Computed values

Compound	Symmetry	Functional	Result
Nd₂MoTe₃O₁₂	Pnma, #62	r2SCAN+rVV10	in-plane electron effective mass 1.3 m0; electron DOS mass mde 2.6 m0; 300 K effective density of conduction-band states NC 1.1e+20 per cm³; energy separation between the two lowest conduction bands 0.00 eV; hole mass 3.9 m0; in-plane hole effective mass m*h,∥ 2.7 m0
GeVI₄	C2/m, #12	r2SCAN+U+rVV10	in-plane electron effective mass 0.34 m0; electron DOS mass mde 0.61 m0; 300 K effective density of conduction-band states NC 1.2e+19 per cm³; energy of the next same-spin conduction band above the lowest conduction band 0.27 eV; ΔE from CBM to opposite-spin CBM 0.02 eV; hole mass 1.8 m0
C8H20Br4N2Pb	P21/c	r2SCAN+rVV10	in-plane electron effective mass 0.30 m0; electron DOS mass mde 2.1 m0; 300 K effective density of conduction-band states NC 7.5e+19 per cm³; energy separation between the two lowest conduction bands 0.00 eV; hole mass 0.50 m0; in-plane hole effective mass m*h,∥ 0.33 m0
C₁₂H₁₀Cu₃I₃N₆	P-1, #2	r2SCAN+rVV10	in-plane electron effective mass 8.3 m0; electron DOS mass mde 6.6 m0; 300 K effective density of conduction-band states NC 4.3e+20 per cm³; energy separation between the two lowest conduction bands 0.01 eV; hole mass 5.7 m0; in-plane hole effective mass m*h,∥ 3.9 m0
BaSn₂O₃	C2/m, #12	r2SCAN+rVV10	in-plane electron effective mass 0.57 m0; electron DOS mass mde 1.4 m0; 300 K effective density of conduction-band states NC 4.2e+19 per cm³; energy separation between the two lowest conduction bands 1.36 eV; hole mass 0.86 m0; in-plane hole effective mass m*h,∥ 0.62 m0
C₄H₄BrCuO₄PS	P2₁/c, #14	r2SCAN+rVV10	in-plane electron effective mass 38 m0; electron DOS mass mde 17 m0; 300 K effective density of conduction-band states NC 1.7e+21 per cm³; energy of the next same-spin conduction band above the lowest conduction band 0.00 eV; hole mass 4.7 m0; in-plane hole effective mass m*h,∥ 3.1 m0
CdSnSBr₂	Cmcm, #63	r2SCAN+rVV10	in-plane electron effective mass 0.48 m0; electron DOS mass mde 0.95 m0; 300 K effective density of conduction-band states NC 2.3e+19 per cm³; energy separation between the two lowest conduction bands 0.30 eV; hole mass 1.9 m0; in-plane hole effective mass m*h,∥ 1.7 m0
Hf₃TeCl₇	Cm, #8	r2SCAN+rVV10	in-plane electron effective mass 1.9 m0; electron DOS mass mde 2.3 m0; 300 K effective density of conduction-band states NC 8.9e+19 per cm³; energy of the next same-spin conduction band above the lowest conduction band 0.24 eV; hole mass 8.4 m0; in-plane hole effective mass m*h,∥ 9.7 m0